When Ag2MnGeS4 [I-4, #82] is calculated with r²SCAN, the calculated band-gap energy is 1.6 eV.
We ran r²SCAN on the Pd-Cu-Au compound Pd5Cu5Au2 [C2/m, #12] and found that its volume-normalized absorption cross section of a small nanosphere in water (400–700 nm) is 20 μm²/μm³ and its volume-normalized absorption cross section of a small nanosphere in water (700–1350 nm) is 4.7 μm²/μm³.
We ran r²SCAN on holmium tungsten carbide (HoWC2) [Pnma, #62] and found that its minimum tungsten–carbon bond distance d_min is 2.01 Å and its minimum holmium–carbon bond distance d_min is 2.44 Å.
When iridium gallium sulfide (Ir3Ga2S2) [R-3m, #166] is calculated with r²SCAN, the formation energy per atom is -0.3 eV per atom.